Crystal & Symmetry & Theory & g(E_F) [per eV per atom] \\
\hline
Nb6Mo3Fe & P21/m & r2SCAN & 0.70 \\
Ba₅InGa₅ & P6̄m2, no. 187 & r2SCAN & 0.51 \\
Y3Ni2 & Cmmm & r2SCAN & 0.82 \\
Cr₄Mn₂Al₃C₃ & C2/c, no. 15 & r2SCAN & 0.28 \\
Rh₃Ir & I4/mmm, no. 139 & r2SCAN & 1.10 \\
LaY₂Sn₇ & Cmmm, no. 65 & r2SCAN & 0.38 \\
CoSnAs & P2₁/c, no. 14 & r2SCAN & 0.45 \\
ZrCoSn & Pnma, no. 62 & r2SCAN & 0.54 \\
ScMgCo & Cmcm, no. 63 & r2SCAN & 0.54 \\
Sc₄GaGeC₂ & P6̄m2, no. 187 & r2SCAN & 0.23 \\
ScMgPt₂ & Fm3̄m, no. 225 & r2SCAN & 0.48 \\
InTa₂S₄ & Imm2, no. 44 & r2SCAN & 0.32 \\
EuCo2Ga3 & Cmcm & r2SCAN & 0.63 \\
La₇Pt₅Ag & Cmcm, no. 63 & r2SCAN & 0.66 \\
TlCu2Se2 & I4/mmm & r2SCAN & 0.44 \\
Hf₆FeAl₂ & P6̄2m, no. 189 & r2SCAN & 0.88 \\
TiCuAu & I4mm & r2SCAN & 0.36 \\
EuRhIn & Pnma, no. 62 & r2SCAN & 0.80 \\
TaPtGa & P6₃/mmc, no. 194 & r2SCAN & 0.62 \\
Ag₁₄Mn₂Se₉ & P3̄, no. 147 & r2SCAN & 0.008 \\
MnCr₂RuO₈ & Cmmm, no. 65 & r²SCAN+U & 0.33 \\
Fe3IrSi4 & R3 & r2SCAN & 0.46 \\
Mg₈Ni₂Pd & C2/m, no. 12 & r2SCAN & 0.39 \\
Ag₆InGa₁₂ & R3̄m, no. 166 & r2SCAN & 0.31 \\
Hf₂IrIn & P4/mmm, no. 123 & r2SCAN & 0.58 \\
La₆Bi₅Te & C2/m, no. 12 & r²SCAN+rVV10 & 0.24 \\
Sr₂Pt₃Si₅ & Ibam, no. 72 & r2SCAN & 0.28 \\
Sc₂InB₂ & Cmmm, no. 65 & r2SCAN & 0.36 \\
Sr2SeBr2F & Ibam & r²SCAN+rVV10 & 0.17 \\
PuPt₅ & P6/mmm, no. 191 & r2SCAN & 0.87 \\
Rh₂CrGa & P4/mmm, no. 123 & r2SCAN & 0.54 \\
La₆Ag₂In & Immm, no. 71 & r2SCAN & 1.24 \\